Calculated properties

HSE06 gives the (0001) surface of Nb3Cl8 (P-3m1) (ending in 3 Cl over Cl, from the bulk band edges) a surface electron affinity of 4.1 eV. HSE06 predicts that the (001) facet of KC6O3NH2Cl2 (P-1, no. 2) (Cl termination above H, from the bulk band edges) has a surface electron affinity of 3.7 eV. HSE06 gives the (101) surface of Ti2Mn2CoIrSi2 (P-4m2) (ending in 2 Ti over CoIr, from the bulk band edges) a surface electron affinity of 2.5 eV. HSE06 predicts that the (01-1) facet of NH4Zn4(NH3)(PO4)3 (P-1, no. 2) (H (out of H2O) termination above O, HO (out of H2O) and N, from the bulk band edges) has a surface electron affinity of 1.9 eV. r²SCAN+D4 predicts that a 2D sheet of Sr2ZnO2I2 (I4/mmm, no. 139) (3 ML) has a surface electron affinity of 3.4 eV. HSE06 gives the (100) surface of SrZrO3 (Pnma) (ending in 2 O over SrO, from the bulk band edges) a surface electron affinity of 1.9 eV. HSE06 gives the (001) facet of Gd3NbO7 (Cmcm, no. 63) (2 O termination above GdNb, from the bulk band edges) a surface electron affinity of 1.6 eV. mTASK gives a neutral selenium vacancy in a sheet of WMoS3Se (periodic cell with 36 atoms) (remark: doubtful) an electron affinity of 4.4 eV. r²SCAN gives the (11-1) facet of Cu2GaAlSe2S2 (C2, no. 5) (Cu termination above Se, from the bulk band edges) a surface electron affinity of 3.7 eV. HSE06 gives the (001) facet of potassium tetrafluoroargentate (KAgF4) (I4/mcm, no. 140) (half a layer of Ag termination above 2 F, from the bulk band edges) a surface electron affinity of 6.9 eV. r²SCAN predicts that the (110) facet of BeCdSi2As4 (I-4, no. 82) (CdSiAs2 termination above As, from the bulk band edges) has a surface electron affinity of 3.7 eV. r²SCAN predicts that the (011) surface of orthorhombic LaGaO3 (Pnma) (ending in half a plane of O over half a plane of Ga, half a plane of O and LaO, from the bulk band edges) has a surface electron affinity of 2.5 eV. PBEsol predicts that the (100) facet of BaSbO2Cl (Cmcm, no. 63) (5.8 Å thin film) has a surface electron affinity of 3.7 eV. r²SCAN gives the (100) surface of Ge5Si11 (Cm) (ending in GeSi3 over Ge2Si2, GeSi3 and GeSi3, from the bulk band edges) a surface electron affinity of 4.2 eV. r²SCAN gives the (21-34) facet of La3BiO6 (R-3, no. 148) (LaO2 termination above La, from the bulk band edges) a surface electron affinity of 0.6 eV. sX-LDA gives a 2D sheet of CdAlCl4 (P-1, no. 2) (1L nanosheet) a surface electron affinity of 3.5 eV.